First-principles data

## ScInAlN₃ (space group P3m1, trigonal), +2% biaxial strain in the (0001) plane
PBEsol on HSE06 bands+SOC results
directionally averaged electron mobility at room temperature: 145.0 cm² V⁻¹ s⁻¹
electron mobility μ_n (avg. in strained plane, T = 300 K): 151.7 cm² V⁻¹ s⁻¹
mobility of electrons along the normal to the strained plane at room temperature: 131.7 cm² V⁻¹ s⁻¹
isotropically averaged hole mobility (T = 300 K): 78.80 cm² V⁻¹ s⁻¹
μ_h (strain-plane average, 300 K): 39.20 cm² V⁻¹ s⁻¹
μ_p normal to the strained plane at room temperature: 158.0 cm² V⁻¹ s⁻¹

## ordered Mg₀.₅Cd₀.₅S₀.₅Te₀.₅ (space group Pmm2, orthorhombic), -4.5% biaxial strain in the (001) plane
PBEsol on HSE06 bands+SOC results
remark: doubtful
directionally averaged electron mobility at room temperature: 330.2 cm² V⁻¹ s⁻¹
electron mobility μ_n (avg. in strained plane, T = 300 K): 316.9 cm² V⁻¹ s⁻¹
mobility of electrons along the normal to the strained plane at room temperature: 356.7 cm² V⁻¹ s⁻¹
isotropically averaged hole mobility (T = 300 K): 32.68 cm² V⁻¹ s⁻¹
μ_h (strain-plane average, 300 K): 45.76 cm² V⁻¹ s⁻¹
μ_p normal to the strained plane at room temperature: 6.538 cm² V⁻¹ s⁻¹

## B₃PAsSb (space group P3m1, trigonal), -1.6% uniaxial strain along [0001]
PBEsol on HSE06 bands+SOC results
directionally averaged electron mobility at room temperature: 679.1 cm² V⁻¹ s⁻¹
electron mobility μ_e in the loading direction at room temperature: 546.4 cm² V⁻¹ s⁻¹
average electron mobility perpendicular to the stress at room temperature: 745.5 cm² V⁻¹ s⁻¹
isotropically averaged hole mobility (T = 300 K): 2302 cm² V⁻¹ s⁻¹
300 K mobility of holes in the loading direction: 863.2 cm² V⁻¹ s⁻¹
average hole mobility perpendicular to the stress at room temperature: 3021 cm² V⁻¹ s⁻¹